wurtzite magnesium telluride (P6$_3$mc); DFT-PBEsol; unit cell volume (4 atoms): 133.6 Å³
AgAuS2 (C2/m); DFT-PBEsol; unit cell volume (Z = 2): 157.2 Å³
CsVI$_3$ (P6$_3$/mmc); DFT-r2SCAN; unit cell volume: 405.9 Å³; number of formula units Z: 2
Ba$_2$CaTeO$_6$ (I4/m); PW91; unit cell volume: 304.8 Å³; number of formula units Z: 2